Computed values

Calculations on trigonal AlAs3GaIn in P3m1 with PBEsol+D3(BJ) yield a S-wave velocity of the polycrystalline material of 2.648 km/s and an elastic Debye temperature θD of 305.1 K. With PET-MAD-S 1.6 (machine-learned potential), we obtain for monoclinic AlGa5NP5 in Cm a S-wave velocity of the polycrystalline material of 3.647 km/s and an elastic Debye temperature θD of 454.2 K. With DFT (PBEsol), we obtain for SnHfSi2O8 in P2/m a S-wave velocity of the polycrystalline material of 4.482 km/s and an elastic Debye temperature θD of 689.0 K. With MACE-MPA-0 (machine-learned potential), we obtain for monoclinic Ag2CuRbSeTe in Cm a S-wave velocity of the polycrystalline material of 1.153 km/s and an elastic Debye temperature θD of 118.4 K. With r2SCAN meta-GGA, we obtain for monoclinic AlB3Ga2N2P4 in Cm a S-wave velocity of the polycrystalline material of 5.252 km/s and an elastic Debye temperature θD of 731.9 K. With MACE-MPA-0 (machine-learned potential), we obtain for monoclinic Cd4SSe3Te2Zn2 in C2 a S-wave velocity of the polycrystalline material of 1.736 km/s and an elastic Debye temperature θD of 188.1 K. Calculations on orthorhombic TaW in Cmmm with DFT (PBEsol) yield a S-wave velocity of the polycrystalline material of 2.110 km/s and an elastic Debye temperature θD of 277.7 K. Calculations on orthorhombic AgAlTe2 in Pna21 with DFT (PBEsol) yield a S-wave velocity of the polycrystalline material of 1.780 km/s and an elastic Debye temperature θD of 191.8 K.